Computed values

Crystal, Space group, Method, "Mean ε2 over 800–2500 nm (interband only, no Drude term)"
Sc₈P₃NSe₃, "R-3m, No. 166", r2SCAN meta-GGA, 12
Hf₂IrZn, "P2₁/m, No. 11", r2SCAN meta-GGA, 34